Calculated properties

Compound & Symmetry & Theory & Result \\
\hline
SrZn3Si & I4mm & DFT (r2SCAN) & volume of the conventional unit cell (Z = 2) 192.5 Å³ \\
Zn4TeSe3 & Pm-3m & DFT (r2SCAN) & volume of the conventional unit cell 160.3 Å³; number of atoms in the cell 8 \\
Gd2PdAuSe5 & P1 & r²SCAN+rVV10 & unit cell volume 214.8 Å³; number of atoms in the cell 9 \\
CaCu2F8 & I422 & DFT (r2SCAN) & unit-cell volume 290.0 Å³; number of formula units Z 2 \\
KLiS4 & C2/c & DFT (r2SCAN) & unit-cell volume 610.3 Å³; number of formula units Z 4 \\
AgW3 & Fm-3m & SevenNet-0 (machine-learned potential) & cell volume 263.9 Å³; number of formula units Z 4; volume per atom 16.49 Å³ \\
SrCu2Si2 & Fmmm & DFT-PBEsol & cell volume V (Z = 4) 337.6 Å³ \\
LiAsF6 & C2/m & PET-MAD-S 1.6 (machine-learned potential) & cell volume V (16 atoms) 195.4 Å³ \\
NiGaS2 & I2_12_12_1 & DFT (r2SCAN) & cell volume V 287.4 Å³; number of atoms in the cell 16; volume per atom 17.96 Å³ \\
Mo3B4 & Immm & WC & unit cell volume 133.4 Å³; number of formula units Z 2 \\
Cs2RbIrO6 & Fm-3m & DFT (r2SCAN) & volume of the conventional unit cell (Z = 4) 771.6 Å³ \\
YAsS & I4/mmm & DFT (r2SCAN) & unit cell volume 249.2 Å³; number of atoms in the cell 12 \\
Zn2GaPN4 & I-4 & hybrid DFT (HSE06) & volume of the unit cell 169.9 Å³; number of formula units Z 2 \\
TiNbN2 & P-6m2 & PET-OMAD-S (machine-learned potential) & cell volume V (4 atoms) 40.34 Å³ \\
bcc K & - & r²SCAN+D4 & unit cell volume (2 atoms) 150.8 Å³ \\
cubic BaZrO3 & - & AM05 & unit cell volume (Z = 1) 73.38 Å³ \\
Sc2O3 & R-3c & DFT (r2SCAN) & volume of the conventional unit cell (hexagonal axes, Z = 6) 350.1 Å³ \\
MnAl & R-3m & DFT (r2SCAN) & cell volume (hexagonal axes) 1101 Å³; number of atoms in the cell 78 \\
Cu5AgP & P4/mmm & MS2 & unit-cell volume (7 atoms) 89.94 Å³ \\
Cs2ZnPdF6 & Fm-3m & DFT (r2SCAN) & unit cell volume (Z = 4) 634.8 Å³ \\
La6Hf2Sc & Immm & DFT (r2SCAN) & cell volume 561.9 Å³; number of formula units Z 2; volume per atom 31.22 Å³ \\
NaHg & R-3m & DFT (r2SCAN) & unit cell volume (hexagonal axes) 158.2 Å³; number of formula units Z 3 \\
NdAuOS & P4/nmm & MACE-MPA-0 (machine-learned potential) & unit cell volume (8 atoms) 141.2 Å³ \\
TaAl2W6Ti3 & Imm2 & MACE-MPA-0 (machine-learned potential) & cell volume V 384.6 Å³; number of atoms in the cell 24; volume per atom 16.02 Å³ \\